| crystal | space group | system | functional | remark | hydrogen adsorption energy minus oxygen adsorption energy with the r2SCAN meta-GGA functional [eV] |
|---|---|---|---|---|---|
| Hg5Ga16Ge3As24 | Pmm2 | slab: large | r²SCAN | −0.83 eV on another face | -1.14 |